Computed values

| formula | space group | theory | result |
|---|---|---|---|
| B₂TeO₆ | P2₁/c, #14 | r2SCAN shifted to the HSE06 gap | long-wavelength limit of the optical refractive index n∞ 1.62; high-frequency dielectric constant ε∞ 2.63; index of refraction at 589 nm 1.64; long-wavelength birefringence 0.076; double refraction for 589 nm light 0.079; Abbe's number 50 |
| MnFe₂Pt₂Co | P4/mmm, #123 | PBEsol | formation energy from the elements -0.12 eV per atom |